Computed values

Task: estimate the DFT (r2SCAN) result for TiFeCo2 (space group Fm-3m).
Answer: net magnetic moment 5.7 μB/formula unit

Task: estimate the DFT-PBE result for KO6Os2 (space group P4/mmm).
Answer: net moment per formula unit 0.00 μB

Task: estimate the DFT (r2SCAN) result for BaH6V (space group R-3) (remark: another spin order may be lower).
Answer: total magnetic moment 1.01 μB per formula unit

Task: estimate the DFT (r2SCAN) result for MnMo7 (space group Im-3m).
Answer: total magnetic moment 2.30 μB per formula unit

Task: estimate the rev-vdW-DF2 result for CuMn2Sn (space group Ama2) (remark: another spin order may be lower).
Answer: total magnetic moment 4.32 μB/formula unit

Task: estimate the DFT-PBE result for ReSe4W (space group P-6m2).
Answer: net moment 0.32 μB/formula unit

Q: What does DFT (r2SCAN) give for F2Pd (space group P-1)?
A: The net moment is 0.00 μB/formula unit.

Task: estimate the DFT (r2SCAN) result for Mg19C2N8TeS2 (space group P63/mmc).
Answer: magnetic moment 0.00 μB/formula unit